Simulation summary

SevenNet-0 (machine-learned potential) predicts that hexagonal MnNi [P-6m2, No. 187] (remark: not the ground state) has a conventional cell volume of 22.09 Å³, a number of atoms in the cell of 2 and a volume per atom of 11.05 Å³.
PET-OMat-S (machine-learned potential) gives cubic zirconium silicate [F-43m, No. 216] a conventional cell volume of 570.2 Å³ and a number of formula units Z of 4.
r2SCAN+rVV10 gives SrSi2 [P63mc] a conventional cell volume of 309.7 Å³, a number of formula units Z of 4 and a volume per atom of 25.81 Å³.
DFT (r2SCAN) gives monoclinic ReRbO3S [P2_1/c, No. 14] a conventional cell volume of 524.4 Å³, a number of formula units Z of 4 and a volume per atom of 21.85 Å³.
TM gives orthorhombic iridium diboride [Pmmn, No. 59] a conventional cell volume of 56.22 Å³ and a number of formula units Z of 2.
r2SCAN+rVV10 predicts that antiperovskite Mn3AgN [Pm-3m] (remark: not the ground state) has a conventional cell volume (Z = 1) of 64.55 Å³ and a volume per atom of 12.91 Å³.
DFT (PBE) predicts that InBP2 [P-4m2] has a conventional cell volume of 72.42 Å³, a number of formula units Z of 1 and a volume per atom of 18.10 Å³.
rev-vdW-DF2 predicts that orthorhombic TaSeBr2 [Cmcm, No. 63] has a conventional cell volume (16 atoms) of 443.5 Å³ and a volume per atom of 27.72 Å³.
RPBE predicts that D022 tantalum trialuminide has a conventional cell volume of 129.9 Å³, a number of atoms in the cell of 8 and a volume per atom of 16.24 Å³.
r2SCAN+rVV10 gives monoclinic AlZnMgAgTe4 [Pc, No. 7] a conventional cell volume of 488.0 Å³ and a number of formula units Z of 2.
DFT (PBEsol) predicts that Ru3Ir2Ag [P3m1] has a conventional cell volume of 84.48 Å³, a number of atoms in the cell of 6 and a volume per atom of 14.08 Å³.
PBE+D3 gives tetragonal SnPbSr3Ba3O2 [P-4m2, No. 115] a conventional cell volume of 302.8 Å³ and a number of atoms in the cell of 10.
r2SCAN+rVV10 gives tetragonal Bi3SrBa6F8 [P4/mmm, No. 123] a conventional cell volume (Z = 2) of 921.2 Å³ and a volume per atom of 25.59 Å³.
DFT (r2SCAN) gives trigonal Ir2Ba3H12 [P-3m1, No. 164] a conventional cell volume (17 atoms) of 231.0 Å³ and a volume per atom of 13.59 Å³.
DFT (PBEsol) gives face-centered cubic aluminum a conventional cell volume (4 atoms) of 64.85 Å³.
DFT (r2SCAN) gives tetragonal CdSrPF [P4/nmm, No. 129] a conventional cell volume (8 atoms) of 161.9 Å³.
DFT (PBEsol) gives orthorhombic nickel germanide a conventional cell volume (Z = 4) of 105.0 Å³.
SevenNet-0 (machine-learned potential) gives YScGaN3 [Imm2] a conventional cell volume of 146.2 Å³ and a number of atoms in the cell of 12.
DFT (PBEsol) gives hexagonal zinc sulfide [P6_3mc, No. 186] a conventional cell volume of 538.8 Å³, a number of formula units Z of 14 and a volume per atom of 19.24 Å³.
DFT (r2SCAN) gives Ca3HgF8 [Pm-3m] a conventional cell volume of 163.8 Å³ and a number of formula units Z of 1.
DFT (r2SCAN) gives TbPt3Ge4 [C2/m] a conventional cell volume (32 atoms) of 573.8 Å³.
r2SCAN+rVV10 gives tetragonal HgP2 [I4_122, No. 98] a conventional cell volume of 265.3 Å³, a number of formula units Z of 4 and a volume per atom of 22.11 Å³.
DFT (PBEsol) predicts that tetragonal ZnLi2SiTe4 [I-4, No. 82] has a conventional cell volume (Z = 2) of 458.3 Å³ and a volume per atom of 28.64 Å³.
DFT-LDA gives NaLi5P2 [P3m1] a conventional cell volume of 123.4 Å³ and a number of formula units Z of 1.
DFT-LDA predicts that cubic Rh3IrTi4As4 [P-43m, No. 215] has a conventional cell volume (Z = 1) of 195.0 Å³.
DFT (PBE) predicts that Ga2AlN3 [P3m1] has a conventional cell volume (6 atoms) of 68.34 Å³ and a volume per atom of 11.39 Å³.
DFT (PBE) gives tetragonal Al4Ni15Sb [P4/mmm, No. 123] a conventional cell volume (Z = 1) of 231.4 Å³ and a volume per atom of 11.57 Å³.
DFT (PBEsol) predicts that hexagonal SnAgTi [P6_3/mmc, No. 194] has a conventional cell volume (6 atoms) of 110.2 Å³.
DFT (r2SCAN) predicts that tetragonal In2PdMg5 [I4/mmm, No. 139] has a conventional cell volume (16 atoms) of 326.4 Å³ and a volume per atom of 20.40 Å³.
DFT (r2SCAN) predicts that cubic Ag2Na [Fd-3m, No. 227] has a conventional cell volume (Z = 8) of 496.3 Å³ and a volume per atom of 20.68 Å³.
DFT (r2SCAN) gives rhombohedral AlIn3O6 [R3, No. 146] a conventional cell volume (hexagonal axes) of 345.6 Å³ and a number of atoms in the cell of 30.
DFT-LDA predicts that rhombohedral indium suboxide [R-3m, No. 166] has a conventional cell volume (hexagonal axes) of 335.7 Å³ and a number of formula units Z of 6.